{"compound": "MgZnS2", "space_group": "P-4m2", "system": "+1.5% biaxial strain in the (001) plane, other dimensions held", "method": "G0W0+BSE", "refractive index at 589 nm with excitons": 2.264}
{"compound": "Cs3ZnH5", "space_group": "I4/mcm", "system": "H vacancy, site 4c at 0 0 0", "method": "r²SCAN with HSE06 band edges", "remark": "further charges may be stable", "unpaired electrons (charge +1)": 0.00, "unpaired electrons (charge 0)": 1}
{"compound": "Sc₄CO₃", "space_group": "Pm-3m", "method": "r²SCAN", "absorption of a small sphere in water (400 to 700 nm) [μm²/μm³]": 36, "absorption of a small sphere in water (700 to 1350 nm) [μm²/μm³]": 13}
{"compound": "Ag5AuF4", "space_group": "Cm", "method": "r²SCAN", "mean on site force constant (Ag) [N/m]": 100, "mean on site force constant (Au) [N/m]": 120, "mean on site force constant (F) [N/m]": 63}